Computed values

According to r²SCAN, SrIr₂GaSn intermetallic (space group #129) has a density of states within about 0.4 eV of the Fermi level of 0.409 states/eV per atom.
According to r²SCAN, Mn2Al5 (space group P63/mmc) has a root-mean-square Fermi velocity of 2.80 10⁵ m/s, a plasma frequency along a of 1.92 eV, a plasma frequency along b of 1.92 eV and a plasma frequency along c of 2.05 eV.
At the r2SCAN+rVV10 level, Y3InTe6 (space group Cmc21) shows an elastic constant (C44) of 16.2 GPa, an elastic constant (C55) of 19.1 GPa and an elastic constant (C66) of 17.0 GPa.
According to r²SCAN, In 3d in BaCu₃InS₄ (barium copper indium sulfide) (space group #40) (reference: indium, in space group 139) has a binding energy from the valence band top of 444.76 eV, a binding energy shift of 0.86 eV, an initial state part of the shift of 0.05 eV and a screening part of the shift of 0.81 eV.